AlNbTa [I4mm] by SOGGA → cell volume (Z = 2) 101.6 Å³
CuCo5Ag2 [Cmmm] by r2SCAN meta-GGA → unit cell volume 202.4 Å³, number of atoms in the cell 16
BaSb2 [P21/m] by r²SCAN+rVV10 → unit-cell volume (6 atoms) 212.2 Å³, volume per atom 35.37 Å³
CoLa3Sb [Pm-3m] by SCAN → unit-cell volume (Z = 1) 144.6 Å³